Calculated properties

Task: estimate the DFT (r2SCAN) result for cubic V6GaGe [Pm-3, no. 200].
Answer: quadrupole coupling size (Ga) 0.748 MHz, highest NQR line (Ga) 0.375 MHz, field gradient Vzz (Ge) 0.08 ×10²¹ V/m², field gradient's asymmetry (Ge) 0.08, quadrupole coupling size (Ge) 0.368 MHz and highest NQR line (Ge) 0.061 MHz